According to DFT (r2SCAN), PdAg2Zn3 (space group Cmmm) has a cell volume (Z = 4) of 359.5 Å³.
At the DFT (r2SCAN) level, orthorhombic CuPdCa2P2 (space group Amm2) shows a cell volume of 230.9 Å³ and a number of formula units Z of 2.
According to DFT (r2SCAN), monoclinic Cd2Zn3S3Se2 (space group Cm) has a cell volume of 460.0 Å³ and a number of formula units Z of 2.
At the DFT (PBE) level, CaCoSi2O6 (space group C2/c) shows a cell volume (Z = 4) of 458.0 Å³ and a volume per atom of 11.45 Å³.
According to DFT (PBEsol), monoclinic ZnMgNa2Cs2O4 (space group C2) has a cell volume of 329.3 Å³ and a number of formula units Z of 2.
At the DFT (r2SCAN) level, monoclinic CdAg3Mg6 (space group P21/m) shows a cell volume of 384.8 Å³ and a number of atoms in the cell of 20.
According to r2SCAN+rVV10, tetragonal cadmium tin diarsenide (CdSnAs2) (space group P-4m2) has a cell volume of 112.0 Å³ and a number of atoms in the cell of 4.
At the WC level, rhombohedral SrBaNCl (space group R3m) shows a cell volume (hexagonal axes) of 295.0 Å³ and a number of formula units Z of 3.
According to MS2, hexagonal SiSn (space group P-6m2) has a cell volume of 107.8 Å³ and a number of formula units Z of 2.
According to DFT (PBEsol), wurtzite BAs (space group P63mc) has a cell volume (4 atoms) of 54.45 Å³.
At the hybrid DFT (HSE06) level, monoclinic GaFeMn4 (space group C2/m) (remark: doubtful) shows a cell volume of 192.3 Å³ and a number of formula units Z of 2.
According to DFT (r2SCAN), monoclinic Sn2Pt (space group P21/c) has a cell volume (Z = 4) of 279.4 Å³ and a volume per atom of 23.28 Å³.
At the SevenNet-l3i5 (machine-learned potential) level, TiRu2Ni3Al4 (space group P4mm) shows a cell volume (10 atoms) of 130.1 Å³.
At the DFT (PBEsol) level, tetragonal FeCoBi2O6 (space group P4mm) shows a cell volume (10 atoms) of 127.2 Å³ and a volume per atom of 12.72 Å³.
According to DFT (r2SCAN), hexagonal MnTiSi (space group P-62m) has a cell volume of 128.4 Å³, a number of formula units Z of 3 and a volume per atom of 14.27 Å³.
At the DFT (LDA) level, Zn4TeSSe2 (space group P3m1) shows a cell volume (24 atoms) of 526.4 Å³ and a volume per atom of 21.93 Å³.
At the optB86b-vdW level, KRbHg7 (space group P3m1) shows a cell volume (Z = 1) of 271.0 Å³ and a volume per atom of 30.12 Å³.
According to DFT (r2SCAN), cubic NbTi7N8 (space group Fm-3m) has a cell volume (Z = 4) of 617.6 Å³.
At the rev-vdW-DF2 level, double perovskite cesium sodium iron chloride shows a cell volume (40 atoms) of 1094 Å³.
According to PBE+D3, zinc-blende beryllium selenide (space group F-43m) has a cell volume (Z = 4) of 136.0 Å³.
According to r2SCAN+rVV10, hexagonal lanthanum monotelluride (LaTe) (space group P63/mmc) has a cell volume of 138.2 Å³ and a number of formula units Z of 2.
According to r2SCAN+U+rVV10, monoclinic Sr3CuO6 (space group P21/c) has a cell volume of 564.0 Å³ and a number of atoms in the cell of 40.
At the HSE06+D3 level, orthorhombic Ag2GeS3 (space group Cmc21) shows a cell volume of 516.7 Å³ and a number of atoms in the cell of 24.
At the r2SCAN+rVV10 level, monoclinic Pd2Ba6As (space group C2/m) shows a cell volume of 862.6 Å³ and a number of formula units Z of 2.
According to DFT (PBEsol), hexagonal W6BaO18 (space group P6mm) has a cell volume of 363.0 Å³, a number of formula units Z of 1 and a volume per atom of 14.52 Å³.
At the DFT (r2SCAN) level, monoclinic BiSbSeTe2 (space group Cm) shows a cell volume (Z = 4) of 672.5 Å³.
At the vdW-DF-cx level, hexagonal V3Ag2S6Te (space group P-62m) shows a cell volume (12 atoms) of 209.4 Å³.
According to DFT (r2SCAN), gahnite (zinc aluminate) has a cell volume (Z = 8) of 527.5 Å³.
According to DFT (r2SCAN), cubic IrSb2 (space group Fm-3m) has a cell volume (12 atoms) of 268.6 Å³.
At the DFT (PBEsol) level, orthorhombic ordered Sn0.25Ge0.75O2 (space group Immm) shows a cell volume (24 atoms) of 243.2 Å³.
According to DFT (PBEsol), tetragonal AgMgSr2 (space group P4mm) has a cell volume (4 atoms) of 128.5 Å³.
At the r2SCAN+rVV10 level, tetragonal MnTlCs2Cl6 (space group P4/mmm) shows a cell volume (10 atoms) of 293.8 Å³.